Calculated properties

| Formula | Space group | Method | Result |
|---|---|---|---|
| tetragonal GaIn$_{2}$As$_{3}$ | I$\bar{4}$m2 | r2SCAN+rVV10 | electrons per atom (filled shells, As 4s) 1.5; band centre from the valence band top (filled shells, As 4s) -10.80 eV; electrons per atom (filled shells, As 4p) 3.7; band centre from the valence band top (filled shells, As 4p) -2.77 eV |
| PrNi4Cd | F-43m | DFT-r2SCAN | shear modulus 54.6 GPa; Young's modulus 144 GPa; Poisson ratio 0.32; density 9.09 g/cm³; hydrostatic bulk modulus 133 GPa; universal anisotropy index 0.10 |
| Au3Zn2Sn2 | C2/m | DFT-r2SCAN | resistivity times mean free path along worst axis 15.8 ×10⁻¹⁶ Ω m² |
| tetragonal Ga$_{3}$ZnRh$_{4}$Y$_{2}$ | P$\bar{4}$m2 | DFT-r2SCAN | elastic constant (C11) 173 GPa; elastic constant (C12) 99.6 GPa; elastic constant (C13) 125 GPa; elastic constant (C33) 175 GPa; elastic constant (C44) 21.9 GPa; elastic constant (C66) 38.0 GPa |